Compound; Symmetry; System; Theory; Work of adhesion Wad on Mg(0001) (r2SCAN) [J m⁻²]; Adhesion-to-cohesion ratio for contact with magnesium (0001) at the r²SCAN level; γ_int with Mg(0001) (r2SCAN) [J m⁻²]
Al₂Bi₂Y₅; Cmce; partner: Mg(0001), face: (0 0 1); DFT-r2SCAN; 1.10; 0.898; 0.54